First-principles data

* Ca₃InP₃ (space group #62), point defect C_{P}, site 4c at 0.05 0.25 0.37: r2SCAN with HSE06 band edges (remark: further charges may be stable) unpaired electrons (charge 0) 1, unpaired electrons (charge -1) 0.00
* rutile TiO2 (space group P42/mnm), Nb on Ti's site: r2SCAN with HSE06 band edges (remark: further charges may be stable) unpaired electrons (charge +1) 0.00, unpaired electrons (charge 0) 1
* Ba4La3F17 (space group P1), F vacancy, site 1a at 0.52 -0.0 0.83: r2SCAN with HSE06 band edges (remark: further charges may be stable) unpaired electrons (charge +1) 0.00, unpaired electrons (charge 0) 1
* BaBiSbO₆ (space group #163), point defect F_{O}: r2SCAN with HSE06 band edges (remark: further charges may be stable) unpaired electrons (charge +1) 0.00, unpaired electrons (charge 0) 1
* Mg2GeSe4 (space group Pnma), Mg on Ge's site: r2SCAN with HSE06 band edges (remark: further charges may be stable) unpaired electrons (charge +2) 0.00, unpaired electrons (charge -1) 1, unpaired electrons (charge -2) 0.00
* BiZn2VO6 (space group P-1), V vacancy: r2SCAN with HSE06 band edges unpaired electrons (charge +2) 1, unpaired electrons (charge +1) 0.00, unpaired electrons (charge 0) 1, unpaired electrons (charge -1) 0.00, unpaired electrons (charge -2) 1
* monoclinic Y2O3 (space group C2/m), La on Y's site, site 4i at 0.14 0 0.49: r2SCAN with HSE06 band edges unpaired electrons (charge +1) 1, unpaired electrons (charge 0) 0.00, unpaired electrons (charge -1) 1, unpaired electrons (charge -2) 0.00
* 1T-HfS₂ (space group #164), point defect Al_{Hf}: r2SCAN+rVV10 with HSE06 band edges (remark: further charges may be stable) unpaired electrons (charge 0) 1, unpaired electrons (charge -1) 0.00
* Ca3MgO4 (space group Cmmm), V on Mg's site: r2SCAN with HSE06 band edges (remark: Its formation energy is below zero at every Fermi level, so either the crystal takes up this defect in bulk, or a competing phase that would limit it isn't listed) unpaired electrons (charge +3) 0.00, unpaired electrons (charge +2) 1, unpaired electrons (charge +1) 2, unpaired electrons (charge 0) 3
* Ca2AuSb (space group Fm-3m), N on Sb's site: r2SCAN+rVV10 with HSE06 band edges unpaired electrons (charge 0) 0.00, unpaired electrons (charge -1) 1
* Ba₂Sn (space group #62), point defect Snᵢ: r2SCAN with HSE06 band edges (remark: further charges may be stable) unpaired electrons (charge +1) 1
* Cs2PtC2 (space group P-3m1), B on C's site: r2SCAN with HSE06 band edges (remark: further charges may be stable) unpaired electrons (charge 0) 1, unpaired electrons (charge -1) 0.00
* Li2W2O7 (space group P-1), F on O's site, site 2i at 0.08 0.71 0.87: r2SCAN with HSE06 band edges (remark: further charges may be stable) unpaired electrons (charge +1) 0.00, unpaired electrons (charge 0) 1
* Cs₂LiScCl₆ (space group #166), point defect Ba_{Cs}, site 6c at 0 0 0.13: r2SCAN+rVV10 with HSE06 band edges (remark: further charges may be stable) unpaired electrons (charge +1) 0.00, unpaired electrons (charge 0) 1
* CaAlTaO5 (space group C2/c), Al on Ta's site: r2SCAN with HSE06 band edges unpaired electrons (charge -1) 1, unpaired electrons (charge -2) 0.00
* ordered Mg₀.₅Hg₀.₅Se (space group #156), point defect Co_{Mg}: r2SCAN+rVV10 with HSE06 band edges unpaired electrons (charge 0) 3
* MgBeO2 (space group Pna21), Be on Mg's site: r2SCAN with HSE06 band edges unpaired electrons (charge +1) 1, unpaired electrons (charge 0) 0.00
* BaZn3V2O8(OH)2 (space group R-3m), F on O's site, site 18h at 0.16 0.84 0.56: r2SCAN with HSE06 band edges (remark: further charges may be stable; By its imaginary polar vibration the perfect crystal would distort at 0 K, and these numbers are for the undistorted form) unpaired electrons (charge +1) 0.00, unpaired electrons (charge 0) 1
* Ag3BiO3 (space group I41), Ag vacancy, site 8b at 0.03 0.59 0.12: r2SCAN with HSE06 band edges (remark: further charges may be stable) unpaired electrons (charge 0) 1, unpaired electrons (charge -1) 0.00
* B3 MgSe, point defect Zn_{Mg}: r2SCAN+rVV10 with HSE06 band edges unpaired electrons (charge +1) 1, unpaired electrons (charge 0) 0.00
* monoclinic Cu2SiS3 (space group Cc), Cu on Si's site: r2SCAN with HSE06 band edges unpaired electrons (charge -1) 2, unpaired electrons (charge -2) 1, unpaired electrons (charge -3) 0.00
* t-LaVO₄, point defect Mo_{V}: r2SCAN with HSE06 band edges (remark: further charges may be stable) unpaired electrons (charge +1) 0.00, unpaired electrons (charge 0) 1
* K₃Na₂SnP₃ (space group #64), point defect Pᵢ: r2SCAN+rVV10 with HSE06 band edges (remark: further charges may be stable) unpaired electrons (charge +2) 1, unpaired electrons (charge +1) 0.00, unpaired electrons (charge 0) 1, unpaired electrons (charge -1) 0.00
* SrLu2O4 (space group Pnma), Zr on Lu's site, site 4c at 0.08 0.25 0.89: r2SCAN with HSE06 band edges (remark: further charges may be stable) unpaired electrons (charge +1) 0.00, unpaired electrons (charge 0) 1
* PbTi3O7 (space group P21/m), Mn on Ti's site, site 2e at 0.55 0.25 0.9: r2SCAN with HSE06 band edges unpaired electrons (charge 0) 3, unpaired electrons (charge -1) 4, unpaired electrons (charge -2) 5
* ZnSe₂O₅ (space group #60), point defect C_{O}, site 4c at 0 0.43 0.25: r2SCAN with HSE06 band edges (remark: further charges may be stable) unpaired electrons (charge +4) 0.00, unpaired electrons (charge +3) 1, unpaired electrons (charge +2) 0.00, unpaired electrons (charge +1) 1, unpaired electrons (charge 0) 0.00, unpaired electrons (charge -2) 0.00
* KNa₂BO₃ (space group #59), point defect F_{O}, site 2b at 0.25 0.75 0.96: r2SCAN with HSE06 band edges unpaired electrons (charge +1) 0.00, unpaired electrons (charge 0) 1, unpaired electrons (charge -1) 0.00
* 15R-SiC, point defect V_{C}, site 3a at 0 0 0.32: r2SCAN with HSE06 band edges unpaired electrons (charge +2) 0.00, unpaired electrons (charge +1) 1, unpaired electrons (charge 0) 0.00, unpaired electrons (charge -1) 1
* M'-LuTaO₄, point defect V_{Lu}: r2SCAN with HSE06 band edges (remark: further charges may be stable) unpaired electrons (charge +3) 0.00, unpaired electrons (charge +2) 1, unpaired electrons (charge 0) 1, unpaired electrons (charge -2) 1, unpaired electrons (charge -3) 0.00
* Ba₂Ca(BO₃)₂ (space group #12), point defect N_{O}, site 8j at 0.02 0.28 0.27: r2SCAN with HSE06 band edges unpaired electrons (charge +1) 2, unpaired electrons (charge 0) 1, unpaired electrons (charge -1) 0.00
* InS (space group #160), point defect V_{S}, site 3a at 0 0 0.5: r2SCAN+rVV10 with HSE06 band edges unpaired electrons (charge 0) 0.00, unpaired electrons (charge -1) 1
* Na5Pr4Si4O16F (space group I-4), F vacancy: r2SCAN with HSE06 band edges unpaired electrons (charge +1) 0.00, unpaired electrons (charge 0) 1, unpaired electrons (charge -1) 0.00